[r²SCAN] magnesium zinc oxide Mg₂ZnO₃ [Cmc2₁, #36]: average net Bader charge per Mg atom = 1.73 e, average net Bader charge per Zn atom = 1.25 e, average net Bader charge per O atom = -1.57 e
[r²SCAN] K2UO4 [I4/mmm] (remark: without LO-TO splitting): highest optical phonon frequency at Γ = 689 cm-1
[r²SCAN+U] lithium manganese oxide Li₃Mn₈O₁₆ [Pm, #6], element: Li: calculated E_g (Li fully extracted) = 0.31 eV
[GGA-PBEsol] O8 Si1 Sn6 [F4̄3m, #216], [110]–[001] shear strain: +3.38%: elastic strain energy = 1.762 meV per atom, shear stress component = 0.939 GPa
[r²SCAN+U and HSE06] lithium nickel tungsten oxide Li₂NiW₂O₈ [P1̄, #2]: static dielectric constant = 13.2
[r²SCAN+rVV10] Cs2Mg3Te4 [Ibam]: energy above hull (E_hull) = 0.0 meV per atom, cohesive energy of the solid = 3.12 eV atom⁻¹, ρ_calc = 4.19 g/cm3, E_form (SOC) = -1.221 eV atom⁻¹
[r²SCAN+rVV10+SOC] As1 Sn1 Te3 [R3m, #160], nanosheet, 1 layer thick: N(E) within ~0.2 eV of E_F = 0.472 states/eV per atom
[r²SCAN+rVV10] Na8I3Br4 [C2/m]: saturation magnetisation μ_0M_s = 0.023 T, spin polarization at E_F = 45 %
[r²SCAN] lanthanum nickel silicide LaNi₂Si [R3̄m, #166]: ħΩ_p = 5.0 eV, RMS Fermi speed = 0.56 ×10⁶ m/s, density of states at the Fermi level for both spins = 0.53 per eV per atom, electron–phonon coupling constant λ = 0.36, transport e-ph coupling strength (λ_tr) = 0.35, energy below which phonons contribute 50% of the transport coupling constant λ_tr = 16 meV
[r²SCAN shifted to the HSE06 gap] cesium sodium ruthenium fluoride CsNaRuF₆ [P312, #149]: calculated absorption edge offset above E_g = 0.02 eV, photon energy hν at the 10 per micron onset of direct absorption = 6.50 eV, α_dir(589 nm) = 0.00 per μm, ideal solar cell efficiency η (thickness L = 0.5 μm, direct absorption) = 1.9 %
[GGA-PBEsol] magnesium iridium oxide Mg₃IrO₆ [R3̄, #148], biaxially strained by +2% in the (0001) plane, cell otherwise fixed: calculated E_g = 0.00 eV
[CCSD(T) embedded in RPA+] BeO, Cl migration by the interstitial mechanism, wurtzite, charge +1 (remark: this method missed its lab check): barrier height for (0 0 1) in-plane migration = 2.05 eV
[r²SCAN] potassium ytterbium mercury fluoride K₂YbHgF₆ [C2, #5]: spin polarization at E_F = -95 %
[GGA-PBEsol] CaMg2Al2N4 [Cm]: calculated E_g = 2.19 eV
[rev-vdW-DF2] L10 PtPd [P4/mmm, #123]: N(E) within ~0.2 eV of E_F = 1.871 states/eV per atom, ⟨v_F⟩ = 3.317 10⁵ m/s, energy per atom referenced to the CuPt-type structure = 7.70 meV per atom
[HSE] a-Ga₂O₃, substitutional Ge on the Ga site (remark: this method missed its lab check; a learned potential made the glass): site-to-site standard deviation of the vertical transition level (0 → +1) relative to the valence band maximum = 0.42 eV, site-to-site standard deviation of the vertical transition level (-1 → 0) relative to the valence band maximum = 0.42 eV
[r²SCAN] F13 K1 Sb4 [I4̄, #82] (remark: signs depend on the cell's orientation): Pockels coefficient r63 = 8.75 pm/V, Pockels coefficient r13 = -7.35 pm/V, Pockels coefficient r51 = -5.38 pm/V, Pockels coefficient r41 = -0.57 pm/V
[r²SCAN] V₆MoFe intermetallic [Pm3̄, #200]: E_f = 0.02 eV atom⁻¹
[GGA-PBEsol] P1 Sc1 Se3 [P2₁/m, #11]: ρ_calc = 4.654 g/cm3, mean NN distance = 2.548 Å, lattice parameter along the a axis = 6.971 Å, unit-cell edge length b = 3.732 Å, unit-cell edge length c = 8.945 Å, β (conventional cell) = 106.4 °
[r²SCAN] VMnP2 [Pmc21], no spin: shear modulus = 141 GPa, Young modulus = 340 GPa
[r²SCAN+U] Cr2 Cu1 Mn3 O24 P6 [P1, #1]: calculated E_g = 0.86 eV
[r²SCAN] TiRh₄In₃ intermetallic [I4/mmm, #139], (101) facet, terminated by half a plane of Rh over In and, on the other side, terminated by half a plane of Rh over In, Rh and Ti: mean surface excess energy per unit area = 1.72 J m⁻², mean direction-averaged surface stress (tensile positive) = 3.0 N/m
[r²SCAN] Sr₃Cu₄Al₂ intermetallic [C2/m, #12] (remark: metallic, and in good metals electrons carry most of the heat): bulk-to-shear modulus ratio = 1.82, longitudinal sound velocity = 4.00 km/s, v_t = 2.25 km/s, mean sound speed = 2.50 km/s, θ_D = 263 K, minimum lattice thermal conductivity = 0.59 W/m·K
[DFT-LDA] ordered Mg₀.₅Cd₀.₅GeP₂ [I4̄, #82]: E_f = -0.21 eV atom⁻¹
[r²SCAN] scandium copper carbide Sc₆CuC₄ [Cmcm, #63]: ε_2 at 3 eV excluding the intraband (Drude) term = 9.5, ε_2 at 5 eV excluding the intraband (Drude) term = 7.5
[HSE] Ta₃Cr₄ intermetallic [I4/mmm, #139], at the lattice parameters of Ta₃Nb₄: N(E) within ~0.2 eV of E_F = 0.558 states/eV per atom, spin polarization near the Fermi level = -71.57 %, largest local spin magnetic moment μ_spin = 3.872 μ_B
[r²SCAN] Hf2 S2 Se1 [Immm, #71]: density of electronic states at ε_F = 0.40 per eV per atom
[r²SCAN] magnesium scandium tantalum nitride MgScTa₂N₄ [P2/m, #10]: L* = 79, CIE a* = 1, color parameter b* = 27, chroma C* = 27
[r²SCAN] uranium rhodium silicide URh₂Si₂ [I4/mmm, #139]: rhodium electric field gradient (V_zz) = -3.49 ×10²¹ V/m², η_Q(Rh) = 0.00, silicon electric field gradient (V_zz) = 1.14 ×10²¹ V/m², η_Q(Si) = 0.00
[r²SCAN+rVV10] lead yttrium manganese telluride PbYMn₂Te₈ [Pmma, #51]: E_f = -0.57 eV atom⁻¹
[r²SCAN] Ba1 In2 O10 Si3 [P2₁/m, #11]: highest polar longitudinal optical phonon frequency = 1099 cm-1
[r²SCAN] O3-NaCrO₂ [R3̄m, #166]: bulk elastic modulus = 137 GPa